Simulation summary

crystal & space group & functional & unit-cell volume [Å³] & number of atoms in the cell \\
\hline
K2AuCuSe2 & C2/m & hybrid DFT (HSE06) & 389.4 & 12 \\